[HSE06] LuV0.25Ni0.75O3 in Pnma, random alloy: calculated VBM–CBM gap = 1.11 eV